Simulation summary

When Na2PdO3 (space group C2/m) is calculated with DFT (r2SCAN), the isochoric heat capacity (50 K) is 11.4 J/(mol K), the isochoric heat capacity (100 K) is 42.6 J/(mol K), the isochoric heat capacity (200 K) is 92.4 J/(mol K), the isochoric heat capacity (298 K) is 117.6 J/(mol K), the isochoric heat capacity (600 K) is 140.4 J/(mol K) and the isochoric heat capacity (1000 K) is 146.4 J/(mol K).

When Ba2S3 (space group I41md) is calculated with r2SCAN+rVV10, the isochoric heat capacity (50 K) is 48.5 J/(mol K), the isochoric heat capacity (100 K) is 85.5 J/(mol K), the isochoric heat capacity (200 K) is 110.0 J/(mol K), the isochoric heat capacity (298 K) is 117.0 J/(mol K), the isochoric heat capacity (600 K) is 122.5 J/(mol K) and the isochoric heat capacity (1000 K) is 124.0 J/(mol K).

We ran DFT (r2SCAN) on Ni3AuSi6 (space group R-3m) and found that its isochoric heat capacity (50 K) is 35 J/(mol K), its isochoric heat capacity (100 K) is 96 J/(mol K), its isochoric heat capacity (200 K) is 182 J/(mol K), its isochoric heat capacity (298 K) is 214 J/(mol K), its isochoric heat capacity (600 K) is 240 J/(mol K) and its isochoric heat capacity (1000 K) is 246 J/(mol K).

When BiCu2InSe4 (space group I-42m) is calculated with r2SCAN+rVV10, the isochoric heat capacity (50 K) is 90.4 J/(mol K), the isochoric heat capacity (100 K) is 150.4 J/(mol K), the isochoric heat capacity (200 K) is 184.8 J/(mol K), the isochoric heat capacity (298 K) is 192.8 J/(mol K), the isochoric heat capacity (600 K) is 197.6 J/(mol K) and the isochoric heat capacity (1000 K) is 199.2 J/(mol K).

When Fe3Ge2O8 (space group P21/c) is calculated with r2SCAN+U, the isochoric heat capacity (50 K) is 26 J/(mol K), the isochoric heat capacity (100 K) is 91 J/(mol K), the isochoric heat capacity (200 K) is 188 J/(mol K), the isochoric heat capacity (298 K) is 240 J/(mol K), the isochoric heat capacity (600 K) is 298 J/(mol K) and the isochoric heat capacity (1000 K) is 313 J/(mol K).

We ran r2SCAN+rVV10 on VCl5 (space group P-1) and found that its isochoric heat capacity (50 K) is 45.0 J/(mol K), its isochoric heat capacity (100 K) is 85.8 J/(mol K), its isochoric heat capacity (200 K) is 123.0 J/(mol K), its isochoric heat capacity (298 K) is 136.2 J/(mol K), its isochoric heat capacity (600 K) is 145.8 J/(mol K) and its isochoric heat capacity (1000 K) is 148.2 J/(mol K).

When vacancy-ordered double perovskite Cs2SnCl6 (space group Fm-3m) is calculated with r2SCAN+rVV10, the isochoric heat capacity (50 K) is 97.2 J/(mol K), the isochoric heat capacity (100 K) is 158.4 J/(mol K), the isochoric heat capacity (200 K) is 201.6 J/(mol K), the isochoric heat capacity (298 K) is 213.3 J/(mol K), the isochoric heat capacity (600 K) is 221.4 J/(mol K) and the isochoric heat capacity (1000 K) is 223.2 J/(mol K).

We ran DFT (r2SCAN) on ZnGa2SiAs4 (space group I-42m) and found that its isochoric heat capacity (50 K) is 50.4 J/(mol K), its isochoric heat capacity (100 K) is 110.4 J/(mol K), its isochoric heat capacity (200 K) is 164.8 J/(mol K), its isochoric heat capacity (298 K) is 182.4 J/(mol K), its isochoric heat capacity (600 K) is 195.2 J/(mol K) and its isochoric heat capacity (1000 K) is 197.6 J/(mol K).

We ran DFT (r2SCAN) on Ca3FeN3 (space group P63/m) and found that its isochoric heat capacity (50 K) is 18.9 J/(mol K), its isochoric heat capacity (100 K) is 65.1 J/(mol K), its isochoric heat capacity (200 K) is 120.4 J/(mol K), its isochoric heat capacity (298 K) is 143.5 J/(mol K), its isochoric heat capacity (600 K) is 165.2 J/(mol K) and its isochoric heat capacity (1000 K) is 170.8 J/(mol K).

When Ca2TiO4 (space group Fddd) is calculated with DFT (r2SCAN), the isochoric heat capacity (50 K) is 17.5 J/(mol K), the isochoric heat capacity (100 K) is 58.8 J/(mol K), the isochoric heat capacity (200 K) is 110.6 J/(mol K), the isochoric heat capacity (298 K) is 135.8 J/(mol K), the isochoric heat capacity (600 K) is 162.4 J/(mol K) and the isochoric heat capacity (1000 K) is 170.1 J/(mol K).

When LaYO2(CN2) (space group P3m1) is calculated with DFT (r2SCAN), the isochoric heat capacity (50 K) is 21.0 J/(mol K), the isochoric heat capacity (100 K) is 60.9 J/(mol K), the isochoric heat capacity (200 K) is 107.8 J/(mol K), the isochoric heat capacity (298 K) is 129.5 J/(mol K), the isochoric heat capacity (600 K) is 154.7 J/(mol K) and the isochoric heat capacity (1000 K) is 165.2 J/(mol K).

We ran r2SCAN+rVV10 on BaAl2S4 (space group Cccm) and found that its isochoric heat capacity (50 K) is 39.2 J/(mol K), its isochoric heat capacity (100 K) is 82.6 J/(mol K), its isochoric heat capacity (200 K) is 130.9 J/(mol K), its isochoric heat capacity (298 K) is 151.2 J/(mol K), its isochoric heat capacity (600 K) is 168.0 J/(mol K) and its isochoric heat capacity (1000 K) is 172.2 J/(mol K).

When Na2Se2O7 (space group P-1) is calculated with DFT (r2SCAN), the isochoric heat capacity (50 K) is 51 J/(mol K), the isochoric heat capacity (100 K) is 109 J/(mol K), the isochoric heat capacity (200 K) is 173 J/(mol K), the isochoric heat capacity (298 K) is 207 J/(mol K), the isochoric heat capacity (600 K) is 250 J/(mol K) and the isochoric heat capacity (1000 K) is 264 J/(mol K).

When KBr (space group Pm-3m) is calculated with r2SCAN+rVV10, the isochoric heat capacity (50 K) is 29.0 J/(mol K), the isochoric heat capacity (100 K) is 42.8 J/(mol K), the isochoric heat capacity (200 K) is 48.0 J/(mol K), the isochoric heat capacity (298 K) is 49.0 J/(mol K), the isochoric heat capacity (600 K) is 49.6 J/(mol K) and the isochoric heat capacity (1000 K) is 49.8 J/(mol K). Experiment gives KBr (Fm-3m) a heat capacity of 52.189 J/(mol K) (298.15 K, from polynomial fit to data).

When Pd7Ga3 (space group C2/m) is calculated with DFT (r2SCAN), the isochoric heat capacity (50 K) is 89 J/(mol K), the isochoric heat capacity (100 K) is 177 J/(mol K), the isochoric heat capacity (200 K) is 227 J/(mol K), the isochoric heat capacity (298 K) is 239 J/(mol K), the isochoric heat capacity (600 K) is 247 J/(mol K) and the isochoric heat capacity (1000 K) is 248 J/(mol K).

We ran DFT (r2SCAN) on Sr2Ag2ZrS5 (space group C2/m) and found that its isochoric heat capacity (50 K) is 88 J/(mol K), its isochoric heat capacity (100 K) is 162 J/(mol K), its isochoric heat capacity (200 K) is 219 J/(mol K), its isochoric heat capacity (298 K) is 235 J/(mol K), its isochoric heat capacity (600 K) is 246 J/(mol K) and its isochoric heat capacity (1000 K) is 248 J/(mol K).

We ran DFT (r2SCAN) on AgCrSnSe2S2 (space group Imm2) and found that its isochoric heat capacity (50 K) is 49.7 J/(mol K), its isochoric heat capacity (100 K) is 105.0 J/(mol K), its isochoric heat capacity (200 K) is 149.8 J/(mol K), its isochoric heat capacity (298 K) is 162.4 J/(mol K), its isochoric heat capacity (600 K) is 171.5 J/(mol K) and its isochoric heat capacity (1000 K) is 173.6 J/(mol K).

We ran DFT (r2SCAN) on ZnO (space group P63mc) and found that its isochoric heat capacity (50 K) is 8.0 J/(mol K), its isochoric heat capacity (100 K) is 18.0 J/(mol K), its isochoric heat capacity (200 K) is 32.2 J/(mol K), its isochoric heat capacity (298 K) is 39.8 J/(mol K), its isochoric heat capacity (600 K) is 47.0 J/(mol K) and its isochoric heat capacity (1000 K) is 48.8 J/(mol K). As measured, ZnO (zincite, P63mc) has a heat capacity of 40.25 J/(mol K) (298 K).

When monoclinic TbO(OH) is calculated with DFT (r2SCAN), the isochoric heat capacity (50 K) is 11.2 J/(mol K), the isochoric heat capacity (100 K) is 29.6 J/(mol K), the isochoric heat capacity (200 K) is 57.2 J/(mol K), the isochoric heat capacity (298 K) is 71.2 J/(mol K), the isochoric heat capacity (600 K) is 85.2 J/(mol K) and the isochoric heat capacity (1000 K) is 90.0 J/(mol K).

When BaAlH5 (space group Pna21) is calculated with DFT (r2SCAN), the isochoric heat capacity (50 K) is 20.3 J/(mol K), the isochoric heat capacity (100 K) is 35.7 J/(mol K), the isochoric heat capacity (200 K) is 57.4 J/(mol K), the isochoric heat capacity (298 K) is 79.1 J/(mol K), the isochoric heat capacity (600 K) is 126.7 J/(mol K) and the isochoric heat capacity (1000 K) is 152.6 J/(mol K).

We ran DFT (r2SCAN) on parakeldyshite (Na2ZrSi2O7) (space group P-1) and found that its isochoric heat capacity (50 K) is 32 J/(mol K), its isochoric heat capacity (100 K) is 92 J/(mol K), its isochoric heat capacity (200 K) is 168 J/(mol K), its isochoric heat capacity (298 K) is 211 J/(mol K), its isochoric heat capacity (600 K) is 266 J/(mol K) and its isochoric heat capacity (1000 K) is 286 J/(mol K).

We ran r2SCAN+rVV10 on InSbTe3 (space group P21/m) and found that its isochoric heat capacity (50 K) is 72.5 J/(mol K), its isochoric heat capacity (100 K) is 106.5 J/(mol K), its isochoric heat capacity (200 K) is 119.5 J/(mol K), its isochoric heat capacity (298 K) is 122.5 J/(mol K), its isochoric heat capacity (600 K) is 124.0 J/(mol K) and its isochoric heat capacity (1000 K) is 124.5 J/(mol K).

We ran r2SCAN+rVV10 on MgGeO3 (space group P21/m) and found that its isochoric heat capacity (50 K) is 9.5 J/(mol K), its isochoric heat capacity (100 K) is 31.5 J/(mol K), its isochoric heat capacity (200 K) is 67.0 J/(mol K), its isochoric heat capacity (298 K) is 88.0 J/(mol K), its isochoric heat capacity (600 K) is 112.5 J/(mol K) and its isochoric heat capacity (1000 K) is 120.0 J/(mol K).

When CaCuGe2O6 (space group P21/c) is calculated with DFT (r2SCAN), the isochoric heat capacity (50 K) is 26 J/(mol K), the isochoric heat capacity (100 K) is 78 J/(mol K), the isochoric heat capacity (200 K) is 147 J/(mol K), the isochoric heat capacity (298 K) is 186 J/(mol K), the isochoric heat capacity (600 K) is 229 J/(mol K) and the isochoric heat capacity (1000 K) is 241 J/(mol K).